DFT results

Formula & Space group & Case & Functional & Remark & Result \\
\hline
amorphous Al62Hf38 oxynitride with 19% N & - & - & r²SCAN+rVV10 & a learned potential made the glass & density 6.09 g/cm³ \\
Li$_{2}$YScTe$_{4}$ & #2 & - & DFT-r2SCAN & - & energy of formation -1.42 eV per atom \\
Cd2SnSiP4 & I-4 & - & r²SCAN + spin-orbit coupling & - & r2SCAN gap with the coupling 1.57 eV \\
Ni$_{3}$Zn$_{2}$Al$_{8}$ & #65 & - & DFT-r2SCAN & - & reflectance (450 nm) 55 %; reflectance (550 nm) 54 %; reflectance (633 nm) 49 %; reflectance (650 nm) 49 % \\
Zn$_{4}$Si$_{2}$O$_{7}$(OH)$_{2}$·H$_{2}$O & #44 & electrons in the conduction band & r²SCAN + spin-orbit coupling & - & Seebeck coefficient at 600 K (doping 1e+18 per cm³) -474 μV/K; Seebeck coefficient at 600 K (doping 1e+19 per cm³) -279 μV/K; Seebeck coefficient at 600 K (doping 1e+20 per cm³) -110 μV/K \\
LuNbO$_{4}$ (lutetium orthoniobate) & #12 & constrained to the GaNbO$_{4}$ lattice & DFT-HSE06 & - & theoretical smallest direct gap 5.476 eV \\
SrIn$_{2}$Se$_{2}$S$_{2}$ & #22 & - & DFT-HSE06 & - & theoretical least direct gap 3.00 eV \\
Ag$_{2}$SnTeSe$_{2}$ & #36 & antisite tin on the silver sublattice & r²SCAN+rVV10 with HSE06 band edges & further charges may be stable & transition level above valence band (+1/0) 0.74 eV; transition level below conduction band (+1/0) 0.01 eV \\
Yb$_{3}$Cu$_{4}$Ge$_{4}$ & #71 & - & DFT-r2SCAN & - & magnetisation 0.062 T; spin polarisation at Fermi level -65 % \\
Y$_{2}$AgS & #63 & - & r²SCAN+rVV10 & - & net moment 0.00 μB per atom \\
Fr$_{2}$PuO$_{2}$Br$_{4}$ & #14 & - & r²SCAN+U & - & electrons per atom (filled shells, Br 4p) 5.5; band centre from the valence band top (filled shells, Br 4p) -0.78 eV \\
Ba$_{4}$Fe$_{2}$WMoO$_{12}$ & #5 & - & r²SCAN+U & - & largest spin moment within a sphere 3.48 μB; best other order less best altermagnet -7.8 meV per magnetic atom \\
Cs2BeHfTe4 & Fddd & - & r²SCAN+rVV10 & - & mean Bader basin volume (Cs) 41.7 Å³; mean Bader basin volume (Be) 3.4 Å³; mean Bader basin volume (Hf) 17.5 Å³; mean Bader basin volume (Te) 54.0 Å³ \\
AgInTeSe & #24 & - & r²SCAN+rVV10 shifted to the HSE06 gap & - & refractive index at 589 nm (along a) 3.21; refractive index at 589 nm (along b) 3.21; refractive index at 589 nm (along c) 3.13 \\
CsCuS$_{4}$ & #19 & (011) slab, terminated by Cs over S & r²SCAN+rVV10 & - & filled surface states above valence top 0.18 eV; empty surface states below conduction bottom 0.12 eV; tensile surface stress averaged over directions 0.1 N/m \\
Sc3Ir4Ga & Pmmm & - & DFT-r2SCAN & - & density 12.79 g/cm³; energy above competing phases 26 meV/atom; cohesive energy 6.38 eV/atom; states at Fermi level 0.13 per eV per atom \\
Ag$_{4}$Zn$_{2}$Si$_{2}$Se$_{7}$S & #1 & - & DFT-HSE06 & doubtful: it includes the strain energy of another functional's geometry & energy of mixing from Ag2ZnSiS4 and Ag2ZnSiSe4 in the Pc structure 0.515 meV/atom \\
BaSiO$_{3}$ (barium metasilicate) & #19 & hydrogen interstitial, at the chemical potential limit most favorable to the defect & r²SCAN with HSE06 band edges & - & formation energy with Fermi level in mid gap 0.92 eV \\
Cu$_{2}$BeSiTe$_{4}$ & #31 & - & r²SCAN+rVV10 & - & density 5.66 g/cm³; energy above competing phases 27 meV/atom; cohesive energy 3.55 eV/atom \\
KNaGdTaO5 & P4/nmm & neutral K vacancy, K-rich & DFT-r2SCAN & - & defect formation energy 3.64 eV \\
Mg$_{2}$CdO$_{3}$ & #164 & lithium incorporated on the cadmium sublattice & DD-RSH-CAM & - & transition level above valence band (+1/-1) 1.54 eV; transition level below conduction band (+1/-1) 3.45 eV \\
Ba$_{2}$Ca$_{3}$Sb$_{4}$ & #14 & - & r²SCAN+rVV10 & - & electrons per atom (filled shells, Ba 5p) 6.0; band centre from the valence band top (filled shells, Ba 5p) -13.72 eV; electrons per atom (filled shells, Sb 5s) 1.8; band centre from the valence band top (filled shells, Sb 5s) -8.52 eV; electrons per atom (filled shells, Sb 5p) 4.7; band centre from the valence band top (filled shells, Sb 5p) -1.70 eV \\
Ba$_{3}$InAlSi$_{2}$ & #44 & - & DFT-r2SCAN & - & interband ε2 (3 eV) 14; interband ε2 (5 eV) 5.7 \\
anti-CdI2-type dititanium monoxide & - & (01$\bar{1}$1) slab & DFT-PBEsol & - & work function 3.56 eV \\
RhCu$_{3}$Al$_{6}$ & #58 & - & DFT-r2SCAN & - & mean Bader charge (Rh) -4.09 e; mean Bader charge (Cu) -1.32 e; mean Bader charge (Al) 1.34 e \\
ordered WSi$_{0.75}$Ge$_{1.25}$ & #44 & under 10 GPa & PET-OMAD-S (machine-learned potential) & - & lowest optical phonon at the zone centre (negative if imaginary) 144.5 cm⁻¹ \\
CaIn$_{5}$Bi$_{2}$ & #55 & - & r²SCAN+rVV10 & - & absorption of a small sphere in water (400 to 700 nm) 9.0 μm²/μm³; absorption of a small sphere in water (700 to 1350 nm) 2.3 μm²/μm³ \\
Ti$_{4}$Mo$_{3}$ & #8 & (010)-plane biaxial strain: -1% & PBEsol+DMFT & - & theoretical band gap 0.00 eV \\
CaMo$_{2}$O$_{4}$ & #141 & uniaxial strain ε = +3.6% along [100] & DFT-HSE06 & - & lowest optical phonon at the zone centre (negative if imaginary) -110.6 cm⁻¹ \\
ScHf$_{2}$Zr$_{4}$ & #166 & - & DFT-r2SCAN & - & bulk modulus 91 GPa \\
K2Cd2O3 & P21/c & electrons & r²SCAN + spin-orbit coupling & - & highest power factor over relaxation time (300 K) 2.0 ×10¹⁰ W/(m K² s); highest power factor over relaxation time (600 K) 5.5 ×10¹⁰ W/(m K² s); highest power factor over relaxation time (900 K) 10 ×10¹⁰ W/(m K² s) \\
Fe8GaGe2 & Immm & - & DFT-r2SCAN & - & volume 12.8 Å³ per atom \\